Calculated properties

PET-OMat-S (machine-learned potential) gives tetragonal Pb₂SSe [I4₁/amd] a conventional cell volume of 457.2 Å³ and a number of formula units Z of 4.